- UPt3 (P63/mmc), (0001) surface: DFT-r2SCAN surface energy per unit area 1.37 J m-2
- Zr$_2$Al$_3$(101) (#43): DFT-r2SCAN surface energy per unit area 1.87 J m-2
- Ta$_2$VC$_2$(11$\bar{2}$0) (#166), t$_{film}$ = 4.6 Å: DFT-PBEsol surface energy per unit area 3.64 J m-2
- CuSn$_2$As$_3$(010) (#9): RPBE surface energy per unit area 0.41 J m-2
- zincospiroffite (Zn$_2$Te$_3$O$_8$), (001) face: DFT-r2SCAN surface energy per unit area 0.38 J m-2
- Bi$_4$O$_7$(110) (#2): DFT-r2SCAN surface energy per unit area 0.46 J m-2
- Ru$_2$TiGe(110) (#225), Ru$_2$TiGe termination above Ru$_2$TiGe: DFT-r2SCAN surface energy per unit area 2.42 J m-2
- W$_2$C(0001) (#162), half a plane of C termination above 3 W: DFT-r2SCAN surface energy per unit area 3.05 J m-2